First-principles data

Br₆HPa (space group P1̄) by r²SCAN with spin–orbit coupling → valence-band spin splitting 0.00 meV, α (VB spin splitting) 0.00 eV Å, conduction-band spin splitting Δ_c 0.00 meV, conduction-band spin-splitting constant α 0.00 eV Å